Computed values

PBEsol predicts that V<sub>2</sub>TaN [C2/m] has a cell volume (Z = 2) of 96.97 Å³ and a volume per atom of 12.12 Å³. r2SCAN+rVV10 gives Au2GeSiP2 [P1] a cell volume of 115.0 Å³ and a number of formula units Z of 1.